Calculated properties

formula & space group & method & result \\
\hline
KLiSn & Cmcm, no. 63 & r2SCAN & unit cell volume (Z = 4) 452.3 Å³; volume per atom 37.69 Å³ \\
LuNiSi$_2$ & Cmcm, no. 63 & r2SCAN & unit cell volume 246.6 Å³; number of formula units Z 4 \\
InGa$_4$BP$_6$ & P3m1, no. 156 & PBEsol & unit cell volume (12 atoms) 233.9 Å³ \\
C$_{10}$H$_{12}$Sb$_2$O$_4$ & P$\bar{1}$, no. 2 & r²SCAN+D3(BJ) & unit cell volume 324.9 Å³; number of formula units Z 1 \\
Ni$_2$AuZn & I4/mmm, no. 139 & r²SCAN-L & unit cell volume (Z = 2) 105.3 Å³ \\
Cu$_3$Si$_2$Bi$_3$ & P2$_1$/c, no. 14 & r²SCAN+rVV10 & unit cell volume (Z = 8) 1351 Å³ \\
Y$_5$HfN$_4$ & C2/m, no. 12 & r2SCAN & unit cell volume 346.0 Å³; number of formula units Z 2 \\
ordered Ga$_{0.75}$Al$_{0.25}$P & R3m, no. 160 & PBEsol & unit cell volume (hexagonal axes) 484.7 Å³; number of atoms in the cell 24 \\
Mg3Cd & P63/mmc & PBE & unit cell volume (8 atoms) 175.1 Å³ \\
CsRbHfF$_6$ & P$\bar{3}$1c, no. 163 & r2SCAN & unit cell volume 414.9 Å³; number of atoms in the cell 18; volume per atom 23.05 Å³ \\
TlPdF$_3$ & Pm$\bar{3}$m, no. 221 & r2SCAN & unit cell volume (Z = 1) 78.04 Å³ \\
Ba$_2$Mg$_{15}$Al$_2$ & R$\bar{3}$m, no. 166 & r²SCAN+rVV10 & unit cell volume (hexagonal axes) 1439 Å³; number of atoms in the cell 57; volume per atom 25.25 Å³ \\
ZrHfSi & I4/mmm, no. 139 & SCAN & unit cell volume (Z = 4) 227.0 Å³ \\
SnPb3CGe3 & Cm & PBE & unit cell volume 452.1 Å³; number of atoms in the cell 16 \\
NiTeSe & P3m1, no. 156 & PBEsol & unit cell volume (Z = 1) 58.01 Å³ \\
potassium stannate & Pnma, no. 62 & HSE06 & unit cell volume (Z = 4) 423.4 Å³ \\
InSn$_2$S$_4$ & Cmmm, no. 65 & r2SCAN & unit cell volume (Z = 2) 338.5 Å³ \\
Sc2Te3 & R-3 & PET-OMAD-S (machine-learned potential) & unit cell volume (hexagonal axes, 30 atoms) 867.5 Å³; volume per atom 28.92 Å³ \\
MgNiZrO$_4$ & P4$_1$22, no. 91 & r²SCAN+U & unit cell volume (Z = 4) 327.0 Å³; volume per atom 11.68 Å³ \\
HfTaB$_3$ & Cmcm, no. 63 & r2SCAN & unit cell volume 208.2 Å³; number of formula units Z 4 \\
magnesium silicide & P4/nmm, no. 129 & LDA & unit cell volume 114.6 Å³; number of formula units Z 2 \\
KReO4 & I41/a & r2SCAN & unit cell volume (24 atoms) 405.8 Å³ \\
ordered GaP$_{0.8}$As$_{0.2}$ & Cm, no. 8 & AM05 & unit cell volume 420.4 Å³; number of atoms in the cell 20 \\
tricalcium aluminate & I4/mmm, no. 139 & HSE06 & unit cell volume 252.6 Å³; number of atoms in the cell 22 \\